Computed values

According to r²SCAN, monoclinic intermetallic Ag₈Al₃ (space group C2/m, No. 12) has an imaginary part of the interband dielectric function at 3 eV of 8.3 and an imaginary part of the interband dielectric function at 5 eV of 3.8.
According to r²SCAN, tetragonal La₂Au₄GaSi₃ (lanthanum gold gallium silicide) (space group P4̄m2, No. 115) has an imaginary part of the interband dielectric function at 0.5 eV of 43, an imaginary part of the interband dielectric function at 0.75 eV of 26, an imaginary part of the interband dielectric function at 1 eV of 20, an imaginary part of the interband dielectric function at 1.25 eV of 14, an imaginary part of the interband dielectric function at 1.5 eV of 13 and an imaginary part of the interband dielectric function at 2 eV of 18.
According to r²SCAN, Sc3Cu2Au (space group P-3m1) has an imaginary part of the interband dielectric function at 3 eV of 8.0 and an imaginary part of the interband dielectric function at 5 eV of 8.8.
According to r²SCAN, tetragonal intermetallic Sc₂Ni₂Pt (space group P4/mbm, No. 127) has an imaginary part of the interband dielectric function at 3 eV of 13 and an imaginary part of the interband dielectric function at 5 eV of 9.2.